monoclinic H4CoO2BrCl [Cm, monoclinic] was studied in HSE06 (remark: another spin order may be lower), where its total magnetic moment equals 3.00 μB/formula unit. orthorhombic TiAl2SrO6 [Cmcm, orthorhombic] was studied in r2SCAN, where its net magnetic moment equals 0.00 μB per formula unit. orthorhombic Fe2CuAgTe4 [I222, orthorhombic] was studied in r2SCAN, where its net magnetic moment equals 0.00 μB per formula unit. Within r2SCAN, orthorhombic ZnCo6Mn5 [Cmmm, orthorhombic] (remark: another spin order may be lower) is found to have a total magnetic moment of 19.51 μB/formula unit. tetragonal MnFr2I4Cl2 [I4/mmm, tetragonal] was studied in WC (remark: another spin order may be lower), where its total spin moment per formula unit equals 3.18 μB. Within rev-vdW-DF2, monoclinic PdBr4 [P2/c, monoclinic] is found to have a magnetic moment of 0.00 μB/formula unit. Within r2SCAN, Hf2Au2Sn [P42/mnm] is found to have a magnetic moment per formula unit of 0.48 μB. Within SOGGA, tetragonal IrCr5 [P4/mmm, tetragonal] is found to have a total spin moment of 0.59 μB/formula unit. cubic Cd15CuSe16 [Im-3m, cubic] was studied in B3LYP, where its net magnetic moment equals 0.00 μB/formula unit. trigonal Re3H [P-31m, trigonal] was studied in r2SCAN, where its total spin moment equals 0.00 μB per formula unit. monoclinic PtSr8Si2O14 [C2, monoclinic] was studied in r2SCAN, where its magnetic moment equals 0.00 μB per formula unit. Within LDA, trigonal Zn4Au3Rb3 [P-3m1, trigonal] is found to have a net magnetic moment of 0.00 μB/formula unit. hexagonal GaBeGd [P-6m2, hexagonal] was studied in r2SCAN, where its magnetic moment per formula unit equals 7.79 μB. hexagonal GaTi2B2 [P-6m2, hexagonal] was studied in r2SCAN, where its total spin moment per formula unit equals 0.00 μB. berthierite (FeSb2S4) [Pnma] was studied in AM05, where its magnetic moment equals 0.00 μB/formula unit. CuZr [Pm-3m] was studied in PBEsol, where its total spin moment equals 0.00 μB/formula unit.